First-principles data

crystal	space group	case	theory	result	measured
Y4N2Te3	C2/m	-	r2SCAN	theoretical density 5.36 g cm⁻³; cohesive energy 5.44 eV per atom	-
Pb2Th5O12	C2/m, No. 12	-	PBEsol	theoretical density 9.60 g cm⁻³	-
FeAl3O6	Pna2_1, No. 33	-	r2SCAN+U	theoretical density 4.10 g cm⁻³; formation energy with respect to competing phases 28 meV atom⁻¹	-
Tc2B2C	P63/mmc	-	r2SCAN	theoretical density 8.23 g cm⁻³; formation energy with respect to competing phases 42 meV atom⁻¹; cohesive energy 6.79 eV per atom; density of states at the Fermi level 0.23 per eV per atom	-
MnSi (manganese monosilicide)	Pm-3m, No. 221	-	PBE	theoretical density 6.31 g cm⁻³; formation energy with respect to competing phases 137 meV atom⁻¹; cohesive energy 4.54 eV per atom; density of states at the Fermi level 0.98 per eV per atom	MnSi (P213): density 5.9 g/cm³ (288 K)
ordered Ba0.5Sr0.5	Pm-3m, No. 221	-	PBEsol	theoretical density 3.396 g cm⁻³; mean nearest-neighbour (NN) spacing 4.149 Å; average distance from Ba to its 8 nearest neighbors 4.149 Å; average distance from Sr to its 8 nearest neighbors 4.149 Å	-
Cs2K2OI2	I4/mmm, No. 139	-	r2SCAN+rVV10	theoretical density 3.74 g cm⁻³; formation energy with respect to competing phases -1 meV atom⁻¹; cohesive energy 2.87 eV per atom	-
ZrNbC2	Pmmn, No. 59	2:2 superlattice	PBEsol	theoretical density 7.322 g cm⁻³; mean nearest-neighbour (NN) spacing 2.247 Å; unit-cell parameter a 3.212 Å; length of lattice vector b 4.561 Å; cell length c 6.445 Å; average distance from Zr to its 6 nearest neighbors 2.302 Å	-
KPt2Zn3	P6/mmm	-	r2SCAN	theoretical density 9.10 g cm⁻³; cohesive energy 3.19 eV per atom; density of states at the Fermi level 0.33 per eV per atom	-
RbKTe	P6_3/mmc, No. 194	-	r2SCAN+rVV10	theoretical density 3.62 g cm⁻³; formation energy with respect to competing phases 13 meV atom⁻¹; cohesive energy 2.63 eV per atom	-
ordered Na0.25Li0.75H	Pm-3m, No. 221	-	PBEsol	theoretical density 1.036 g cm⁻³; mean nearest-neighbour (NN) spacing 2.124 Å; unit-cell parameter a 4.248 Å; average distance from Li to its 6 nearest neighbors 2.124 Å; average distance from Na to its 6 nearest neighbors 2.124 Å	-
Ca2MgSi6	P-3m1, No. 164	-	r2SCAN	theoretical density 2.42 g cm⁻³; cohesive energy 3.98 eV per atom; density of states at the Fermi level 0.185 per eV per atom	-